DFT results

r2SCAN+D3(BJ) run on monoclinic K3 Na1 O10 S4 in Pm finished: volume = 15.9 Å³ per atom
DFT-r2SCAN run on tetragonal Cu3 Te2 in P4̄2₁m finished: Vzz(Te) = 8.08 ×10²¹ V/m², EFG asymmetry parameter η at the Te site = 0.49
DFT-PBEsol run on trigonal Cs1 Ge2 K1 Sb2 in P3m1, in the CsKGe₂As₂ lattice finished: median ħω of optical transitions = 3.062 eV
HSE06 with spin–orbit coupling run on AlₓGa₁₋ₓN (x = 0.6875)/AlN heterojunction, strained to In₀.₀₆₂₅Al₀.₉₃₇₅N (0001) (remark: this method failed a lab check: barrier for holes) finished: valence band discontinuity ΔEv (positive if higher in Al₀.₆₈₇₅Ga₀.₃₁₂₅N) = 0.146 eV
DFT-r2SCAN run on orthorhombic B2 Ho1 Ru1 in Pnma finished: DOS at EF = 0.61 per eV per atom
DFT-r2SCAN run on alpha-Al2O3 in R-3c, Cl on O's site next to F on O's site finished: charge-state transition level (2+/0) referenced to the VBM = 6.03 eV, charge-state transition level (0/2−) referenced to the VBM = 6.87 eV
DFT-PBEsol run on CdTe in Pnma, (001) surface, 11.5 Å film finished: theoretical band gap = 1.25 eV [experiment: bulk CdTe (phase not stated): band gap 1.44 eV (298 K, one of two polymorphs)]
r2SCAN+U run on orthorhombic CsMnCl₃·2H₂O in Pcca finished: largest magnetic moment from the spin density integrated over an atomic sphere = 4.28 μB, energy difference E_non-AM − EAM between the most stable non-altermagnetic and altermagnetic orders = -0.1 meV per magnetic atom [experiment: ordered moment 4 μB (for Mn, 0 K, neutron diffraction)]
DFT-r2SCAN run on orthorhombic Al1 Ga1 Ni1 Pt2 Ti1 in Pmm2, Pmm2 ordered phase, 0% dissimilar pairs finished: E_form = -0.70 eV atom⁻¹
DFT-r2SCAN run on non-crystalline Si₃N₄, Sb_Si, site average, Fermi energy at the valence band edge, μ_Sb from rhombohedral Sb, μ_Si from elemental Si (remark: the same calculation in HSE06 failed its lab check in oxides; a learned potential made the glass) finished: defect formation enthalpy in charge state +1 = 4.46 eV, defect formation enthalpy in charge state 0 = 5.38 eV, defect formation enthalpy in charge state -1 = 6.33 eV
r2SCAN+rVV10 run on non-crystalline Te-Ge-As (20 at.% Ge and 19 at.% As, balance Te) (remark: a learned potential made the glass; this method failed its lab check; its conductivities tend to be low) finished: Allen-Feldman thermal conductivity at 100 K = 0.130 W m-1 K-1, Allen-Feldman thermal conductivity at 150 K = 0.135 W m-1 K-1, Allen-Feldman thermal conductivity at 200 K = 0.137 W m-1 K-1, Allen-Feldman thermal conductivity at 250 K = 0.138 W m-1 K-1, Allen-Feldman thermal conductivity at 400 K = 0.139 W m-1 K-1, Allen-Feldman thermal conductivity at 500 K = 0.139 W m-1 K-1
DFT-r2SCAN run on monoclinic Co1 Rh1 V1 in Cm finished: E_form = -0.23 eV atom⁻¹